Simulation summary

With r2SCAN with HSE06 band edges, we obtain for a titanium atom occupying a niobium lattice site in NbDySr2O6 (P21/c) (remark: further charges may be stable) a FWHM at 300 K of the luminescence from electron capture by a centre of charge 0 of 0.68 eV.

With r2SCAN with HSE06 band edges, we obtain for Li on Mg's site in MgS2O7 (P-1) (site 1a at 0 0 0) (remark: further charges may be stable) a FWHM at 300 K of the luminescence from electron capture by a centre of charge 0 of 0.93 eV.

Calculations on a vacant oxygen site in hafnium molybdate (P-31c) (site 12i at 0.16 0.5 0.13) with r2SCAN+rVV10 with HSE06 band edges (remark: further charges may be stable) yield a photoluminescence linewidth at 300 K for recombination of a valence-band hole with the defect in charge state +1 of 0.80 eV.

Calculations on P vacancy in BeCdGe2P4 (I-4) with r2SCAN with HSE06 band edges (remark: further charges may be stable) yield a FWHM at 300 K of the luminescence from electron capture by a centre of charge 0 of 0.26 eV.